1. KBO2 (space group R-3c): r2SCAN meta-GGA magnitude of CQ(B) 2.40 MHz, B NQR frequency ν_NQR (highest line) 1.31 MHz
2. La₄InBiO (space group #63): r²SCAN+rVV10 magnitude of CQ(Bi) 110 MHz, Bi NQR frequency ν_NQR (highest line) 17.1 MHz, principal EFG component Vzz at the O site -0.17 ×10²¹ V/m², asymmetry parameter of the electric field gradient at O 0.65, magnitude of CQ(O) 0.104 MHz, O NQR frequency ν_NQR (highest line) 0.029 MHz
3. Ti2VPt (space group P42/mmc): r2SCAN meta-GGA magnitude of CQ(V) 0.959 MHz, V NQR frequency ν_NQR (highest line) 0.205 MHz
4. ScZr2NiAg2Al3 (space group Amm2): r2SCAN meta-GGA magnitude of CQ(Zr) 18.2 MHz, Zr NQR frequency ν_NQR (highest line) 5.29 MHz, principal EFG component Vzz at the Ni site -2.31 ×10²¹ V/m², asymmetry parameter of the electric field gradient at Ni 0.51, magnitude of CQ(Ni) 9.03 MHz, Ni NQR frequency ν_NQR (highest line) 4.71 MHz
5. Ca₄RuZn (space group #15): r2SCAN meta-GGA magnitude of CQ(Zn) 3.19 MHz, Zn NQR frequency ν_NQR (highest line) 0.956 MHz
6. Cs₈Bi₂S (space group #71): r²SCAN+rVV10 magnitude of CQ(S) 5.53 MHz, S NQR frequency ν_NQR (highest line) 2.79 MHz
7. CsLiZnCl₄ (space group #11): r²SCAN+rVV10 magnitude of CQ(Li) 0.020 MHz, Li NQR frequency ν_NQR (highest line) 0.012 MHz, principal EFG component Vzz at the Zn site 2.64 ×10²¹ V/m², asymmetry parameter of the electric field gradient at Zn 0.59, magnitude of CQ(Zn) 7.79 MHz, Zn NQR frequency ν_NQR (highest line) 2.20 MHz
8. Ca₂CuGa₇ (space group #115): r2SCAN meta-GGA magnitude of CQ(Cu) 11.9 MHz, Cu NQR frequency ν_NQR (highest line) 5.97 MHz
9. Ni₂PtAl (space group #123): r2SCAN meta-GGA magnitude of CQ(Al) 2.33 MHz, Al NQR frequency ν_NQR (highest line) 0.699 MHz
10. Sc₃Ti₂TaN₆ (space group #12): r2SCAN meta-GGA magnitude of CQ(Ta) 144 MHz, Ta NQR frequency ν_NQR (highest line) 30.9 MHz
11. C₁₆H₁₂N₂S₂ (space group #11): r²SCAN+rVV10 magnitude of CQ(S) 36.9 MHz, S NQR frequency ν_NQR (highest line) 20.6 MHz
12. LiSc₂TaN₄ (space group #42): r2SCAN meta-GGA magnitude of CQ(Sc) 8.61 MHz, Sc NQR frequency ν_NQR (highest line) 1.84 MHz, principal EFG component Vzz at the Ta site -27.6 ×10²¹ V/m², asymmetry parameter of the electric field gradient at Ta 0.37, magnitude of CQ(Ta) 2112 MHz, Ta NQR frequency ν_NQR (highest line) 446 MHz
13. Ga₃I₂Br (space group #63): r²SCAN+rVV10 magnitude of CQ(Br) 209 MHz, Br NQR frequency ν_NQR (highest line) 104 MHz
14. C₃₀H₂₄F₆N₈O₈S₂Zn (space group #2): r²SCAN+rVV10 magnitude of CQ(S) 3.52 MHz, S NQR frequency ν_NQR (highest line) 1.92 MHz
15. NaAg₂SbS₄ (space group #121): r²SCAN+rVV10 magnitude of CQ(S) 29.7 MHz, S NQR frequency ν_NQR (highest line) 15.2 MHz
16. CaLaY₂Sb₄ (space group #10): r²SCAN+rVV10 magnitude of CQ(La) 3.25 MHz, La NQR frequency ν_NQR (highest line) 0.696 MHz
17. BaSrMgTe₃ (space group #62): r²SCAN+rVV10 magnitude of CQ(Sr) 16.9 MHz, Sr NQR frequency ν_NQR (highest line) 2.69 MHz, principal EFG component Vzz at the Mg site -0.22 ×10²¹ V/m², asymmetry parameter of the electric field gradient at Mg 0.64, magnitude of CQ(Mg) 1.05 MHz, Mg NQR frequency ν_NQR (highest line) 0.296 MHz
18. MAX-phase V₂GaC: r2SCAN meta-GGA magnitude of CQ(Ga) 53.1 MHz, Ga NQR frequency ν_NQR (highest line) 26.6 MHz, principal EFG component Vzz at the C site 0.12 ×10²¹ V/m², asymmetry parameter of the electric field gradient at C 0.00
19. C₄H₁₄Br₂N₂NiO₆ (space group #14): r²SCAN+U+rVV10 magnitude of CQ(Ni) 7.64 MHz, Ni NQR frequency ν_NQR (highest line) 4.04 MHz, principal EFG component Vzz at the Br site -4.86 ×10²¹ V/m², asymmetry parameter of the electric field gradient at Br 0.96, magnitude of CQ(Br) 36.3 MHz, Br NQR frequency ν_NQR (highest line) 20.8 MHz
20. BaPdSi₂ (space group #59): r2SCAN meta-GGA magnitude of CQ(Pd) 72.5 MHz, Pd NQR frequency ν_NQR (highest line) 21.0 MHz, principal EFG component Vzz at the Si site 1.06 ×10²¹ V/m², asymmetry parameter of the electric field gradient at Si 0.76
21. LuNiSn₄ (space group #65): r2SCAN meta-GGA magnitude of CQ(Ni) 2.81 MHz, Ni NQR frequency ν_NQR (highest line) 1.41 MHz
22. YAtBr₂ (space group #12): r²SCAN+rVV10 magnitude of CQ(Br) 71.5 MHz, Br NQR frequency ν_NQR (highest line) 36.1 MHz
23. Cr₂Mn₅N₂ (space group #12): r2SCAN meta-GGA magnitude of CQ(N) 0.798 MHz, N NQR frequency ν_NQR (highest line) 0.640 MHz
24. LiSbPo₂ (space group #15): r²SCAN+rVV10 magnitude of CQ(Sb) 130 MHz, Sb NQR frequency ν_NQR (highest line) 37.8 MHz, principal EFG component Vzz at the Po site 94.5 ×10²¹ V/m², asymmetry parameter of the electric field gradient at Po 0.85